Calculated properties

cubic MnPd$_{2}$As [Fm-3m, no. 225] was studied in r²SCAN, where its cell volume (16 atoms) equals 244.6 Å³.
Within GGA-PBEsol, tetragonal K$_{5}$Sr$_{2}$P$_{3}$ [I4/mmm, no. 139] is found to have a cell volume (20 atoms) of 655.5 Å³ and a volume per atom of 32.77 Å³.
Within GGA-PBEsol, tetragonal ErSnTe [P4/nmm, no. 129] is found to have a cell volume (6 atoms) of 157.8 Å³ and a volume per atom of 26.30 Å³.
tetragonal TiPd$_{9}$Al$_{2}$ [P4/mmm, no. 123] was studied in r²SCAN, where its cell volume equals 175.2 Å³, its number of atoms in the cell equals 12 and its volume per atom equals 14.60 Å³.
Within r²SCAN, rhombohedral Pb$_{4}$SnS$_{2}$Se$_{3}$ [R-3m, no. 166] is found to have a cell volume (hexagonal axes, Z = 3) of 837.1 Å³.
Within GGA-PBEsol, Ca6MgCd3In2 [I4mm] is found to have a cell volume (24 atoms) of 658.1 Å³.
trigonal Sc$_{2}$B [P-3m1, no. 164] was studied in r²SCAN, where its cell volume (12 atoms) equals 207.6 Å³.
Within GGA-PBE, rhombohedral InGaO$_{3}$ [R3c, no. 161] is found to have a cell volume (hexagonal axes, 30 atoms) of 348.6 Å³.
tetragonal Nb$_{2}$ZrTiO$_{8}$ [P-42m, no. 111] was studied in GGA-PBE, where its cell volume equals 129.1 Å³ and its number of formula units Z equals 1.
Within GGA-PBE, rhombohedral Rh$_{3}$Pd$_{2}$Ni$_{2}$ [R3m, no. 160] is found to have a cell volume (hexagonal axes, Z = 3) of 286.9 Å³.
Within optB88-vdW, monoclinic TaWZr$_{2}$C$_{4}$ [P2/m, no. 10] is found to have a cell volume (Z = 1) of 94.65 Å³.
orthorhombic MgSn$_{3}$O$_{4}$ [Amm2, no. 38] was studied in DFT-LDA, where its cell volume (Z = 2) equals 267.6 Å³.
Within SG4, Ti2Mo2AgCu3 [P4mm] is found to have a cell volume (8 atoms) of 114.6 Å³.
Within r2SCAN+U, CuCo3O4 [C2] is found to have a cell volume (32 atoms) of 310.7 Å³ and a volume per atom of 9.710 Å³.
orthorhombic Na$_{2}$SnI$_{2}$Cl$_{2}$ [Cmmm, no. 65] was studied in DFT-LDA, where its cell volume equals 410.8 Å³, its number of atoms in the cell equals 14 and its volume per atom equals 29.35 Å³.
rock-salt YSb was studied in CHGNet 0.3.0 (machine-learned potential), where its cell volume equals 240.1 Å³ and its number of atoms in the cell equals 8.
Within r2SCAN+rVV10, orthorhombic ZnH$_{2}$SBr$_{2}$ [Cmc2$_{1}$, no. 36] is found to have a cell volume of 537.4 Å³ and a number of atoms in the cell of 24.
Within SevenNet-l3i5 (machine-learned potential), orthorhombic LaAs$_{3}$O$_{9}$ [C222$_{1}$, no. 20] is found to have a cell volume of 844.8 Å³ and a number of formula units Z of 4.
In3AlGaPAs4 [C2] was studied in HSE, where its cell volume equals 1016 Å³, its number of formula units Z equals 4 and its volume per atom equals 25.39 Å³.
Within rSCAN, NaCl-type ScC is found to have a cell volume of 101.9 Å³, a number of formula units Z of 4 and a volume per atom of 12.74 Å³.
Within HSEsol, monoclinic ordered Hf$_{0.5}$Ti$_{0.5}$O$_{2}$ [P2/c, no. 13] is found to have a cell volume of 122.2 Å³ and a number of atoms in the cell of 12.
Within GGA-PBEsol, cubic RuSi$_{2}$ [Fm-3m, no. 225] is found to have a cell volume of 178.6 Å³ and a number of formula units Z of 4.
Within r²SCAN, tetragonal Ti$_{2}$GeO$_{6}$ [P4$_{2}$/mnm, no. 136] is found to have a cell volume (Z = 2) of 181.1 Å³.
Within r²SCAN, tetragonal Pt$_{2}$CuGa [P4/mmm, no. 123] is found to have a cell volume (Z = 1) of 55.84 Å³ and a volume per atom of 13.96 Å³.